PBEsol predicts that YIn3Sb2Te6 (#8) has a volume of the conventional unit cell of 771.9 Å³ and a number of formula units Z of 2.
r²SCAN gives AgBi2TaO6 (P21/c) a volume of the conventional unit cell (Z = 2) of 295.2 Å³ and a volume per atom of 14.76 Å³.
PBE gives cubic Laves phase V2Hf a volume of the conventional unit cell (Z = 8) of 392.8 Å³.
LDA predicts that As4S3Te3 (Immm) has a volume of the conventional unit cell of 435.5 Å³, a number of formula units Z of 2 and a volume per atom of 21.77 Å³.
LDA predicts that cubic barium stannate (#221) has a volume of the conventional unit cell of 68.40 Å³, a number of formula units Z of 1 and a volume per atom of 13.68 Å³.
MACE-MPA-0 (machine-learned potential) gives Hf2PdSi2 (Immm) a volume of the conventional unit cell (Z = 2) of 166.5 Å³ and a volume per atom of 16.65 Å³.
r2SCAN+rVV10 predicts that RbFeTe2 (C2/m) has a volume of the conventional unit cell (Z = 4) of 549.3 Å³.
WC gives SrLiAs (#62) a volume of the conventional unit cell of 273.4 Å³ and a number of atoms in the cell of 12.
PET-OMat-S (machine-learned potential) gives In5Sb4Bi (Imm2) a volume of the conventional unit cell of 744.9 Å³ and a number of atoms in the cell of 20.
MACE-MPA-0 (machine-learned potential) predicts that rubidium bromide (RbBr) (#194) has a volume of the conventional unit cell of 212.4 Å³ and a number of formula units Z of 2.
r²SCAN predicts that diiron phosphide (Fe2P) (#62) (remark: doubtful: it relaxed to a cell whose proportions differ from the given one's by over 8%) has a volume of the conventional unit cell (12 atoms) of 133.2 Å³ and a volume per atom of 11.10 Å³.
r2SCAN+rVV10 predicts that boron oxide-I has a volume of the conventional unit cell (Z = 3) of 133.0 Å³.
r²SCAN gives CdPbTe2 (#156) a volume of the conventional unit cell (Z = 1) of 163.5 Å³.
PET-OMat-S (machine-learned potential) gives V2ZrN3 (#123) a volume of the conventional unit cell of 121.8 Å³, a number of atoms in the cell of 12 and a volume per atom of 10.15 Å³.
PBEsol+U gives CaTiF6 (Fm-3m) a volume of the conventional unit cell of 555.9 Å³ and a number of atoms in the cell of 32.
PET-OMAD-S (machine-learned potential) predicts that Al7Ru (#65) has a volume of the conventional unit cell (Z = 2) of 238.3 Å³ and a volume per atom of 14.89 Å³.
rev-vdW-DF2 gives boron nitride (BN) (#187) a volume of the conventional unit cell of 35.65 Å³ and a number of atoms in the cell of 4.
HSE06 gives Ag3Pt2Sc2Hf (#38) a volume of the conventional unit cell (Z = 2) of 305.6 Å³.
PET-OMat-S (machine-learned potential) gives LaFe2C2 (Fddd) a volume of the conventional unit cell (40 atoms) of 480.0 Å³.
r2SCAN+rVV10 gives Bi4BrCl3 (#8) a volume of the conventional unit cell of 512.2 Å³, a number of atoms in the cell of 16 and a volume per atom of 32.01 Å³.
r2SCAN+D4 predicts that AgNa2K3Te3 (#38) has a volume of the conventional unit cell (18 atoms) of 569.0 Å³ and a volume per atom of 31.61 Å³.
PBEsol predicts that Nb5Be2Si (I4/mcm) has a volume of the conventional unit cell (Z = 4) of 471.4 Å³.
PBEsol gives KNaPuCl6 (Cm) a volume of the conventional unit cell of 520.3 Å³ and a number of formula units Z of 2.
PBEsol gives ZnMg3Ge4As8 (#1) a volume of the conventional unit cell of 385.3 Å³ and a number of atoms in the cell of 16.